Calculated properties

Al1 Cu1 Te2 (space group No. 166) / GGA-PBEsol / formation enthalpy -0.06 eV/atom
AgV2Se4 (space group I41/amd) / r2SCAN+rVV10 / mass per unit volume 5.78 g/cm³ / signed distance to the hull of all other phases (positive above) 61 meV/atom / cohesion energy 4.11 eV/atom / density of states at the Fermi energy 0.50 per eV per atom
Ag2 Ba1 Se4 Ti1 (space group No. 28) / r²SCAN / total magnetic moment per atom 0.00 μB/atom
LiTaF6 (space group R-3) / r²SCAN / optical permittivity ε_opt 2.13 / frequency of the lowest-lying optic mode at the zone centre 86 cm⁻¹ / maximum zone-center phonon frequency with LO-TO splitting 700 cm⁻¹
Co2 Pt3 Si10 (space group No. 139) / SevenNet-l3i5 (machine-learned potential) / lowest optical phonon frequency at Γ (imaginary shown as negative) 41.58 cm⁻¹
CdZn2InTe4 (space group R3m) / r2SCAN+rVV10 / mass per unit volume 5.96 g/cm³ / signed distance to the hull of all other phases (positive above) 44 meV/atom / cohesion energy 2.63 eV/atom / density of states at the Fermi energy 0.12 per eV per atom
Ba2SrI6 (space group Immm) / r2SCAN+rVV10 / mass per unit volume 4.58 g/cm³ / cohesion energy 3.68 eV/atom
As10 P4 Sr3 (space group No. 14) / r2SCAN, of the electrons alone, at long wavelengths / n_max − n_min 0.252 / refraction index 3.139
O8 S2 Sc1 Tl1 (space group No. 164) / HSE / computed bandgap energy 6.05 eV
Al1 Ta1 Ti1 W1 (space group No. 216), on the lattice of TiWMoAl / r²SCAN / lowest optical phonon frequency at Γ (imaginary shown as negative) 154.5 cm⁻¹
tetragonal Pt₂Si, +0.75% uniaxial strain along [100] / vdW-DF-C09 / DOS within ~0.2 eV of E_F 0.248 states/eV per atom / mean Fermi velocity ⟨v_F⟩ 10.70 10⁵ m/s / strain energy per atom 0.408 meV/atom / tension-positive uniaxial stress 0.967 GPa
Fe1 Hf2 Mn3 (space group No. 194) / r²SCAN / mass per unit volume 10.43 g/cm³ / signed distance to the hull of all other phases (positive above) 69 meV/atom / cohesion energy 4.65 eV/atom / density of states at the Fermi energy 0.69 per eV per atom